formula  space group  theory  result
sodium lanthanum oxide (NaLaO₂)  I4₁/amd, #141  RPBE  unit cell volume 274.6 Å³; number of formula units Z 4; volume per atom 17.16 Å³
AlAu₂NaF₆  R-3, #148  r2SCAN+rVV10  unit cell volume (hexagonal axes) 374.3 Å³; number of formula units Z 3
Cs4Al6O11  C2/m  r2SCAN  unit cell volume 707.7 Å³; number of formula units Z 2; volume per atom 16.85 Å³
LaAsO3  Pnma  r2SCAN+rVV10  unit cell volume (Z = 4) 280.0 Å³
FeMn₂B₂  Cmmm, #65  r2SCAN  unit cell volume 90.60 Å³; number of atoms in the cell 10; volume per atom 9.060 Å³
CoFe₅  P-3m1, #164  r2SCAN  unit cell volume 69.24 Å³; number of atoms in the cell 6; volume per atom 11.54 Å³
barium squarate (BaC₄O₄)  I4/mcm, #140  HSEsol  unit cell volume 490.3 Å³; number of atoms in the cell 36; volume per atom 13.62 Å³
NiCs₂TeS₂  P2₁/m, #11  r2SCAN+rVV10  unit cell volume 387.5 Å³; number of atoms in the cell 12
indium(II) sulfide (InS)  R3m, #160  rVV10  unit cell volume (hexagonal axes) 326.8 Å³; number of atoms in the cell 12
Fe₄LuGe₂  Pnnm, #58  r2SCAN  unit cell volume 204.8 Å³; number of formula units Z 2
CdSiPCl  P3m1  rev-vdW-DF2  unit cell volume 192.3 Å³; number of atoms in the cell 8
Pd₆YSb  P4/mmm, #123  PBEsol  unit cell volume 129.8 Å³; number of atoms in the cell 8